Computed values

Crystal & Symmetry & System & Method & Result \\
\hline
ZnO$_{1-x}$S$_x$ (x = 0.033) & P6$_3$mc & disordered solid solution & hybrid DFT (HSE06) & computed E$_g$ (with SOC) 2.45 eV; computed bowing parameter b of the energy gap 2.79 eV \\
CaWB$_4$ & P6/mmm & - & DFT (r2SCAN) & computed E$_g$ (with SOC) 0.00 eV \\